formula & space group & functional & result \\
\hline
Li$_2$Ta$_2$O$_3$F$_6$ & P3$_1$21 & r2SCAN shifted to the HSE06 gap & refractive index at 589 nm (across c) 1.68; refractive index at 589 nm (along c) 1.60 \\
Sr2Ti2Bi2OF2 & Fmmm & r2SCAN+D3(BJ)+SOC & density of states within about 0.4 eV of the Fermi level 0.319 states/eV per atom \\
FeIr$_3$ & P6$_3$/mmc & r²SCAN & mean Bader charge (Fe) 0.88 e; mean Bader charge (Ir) -0.29 e \\
Nb$_2$RuCo$_3$ & P6$_3$/mmc & HSE & magnetic moment 0.99 μB/atom \\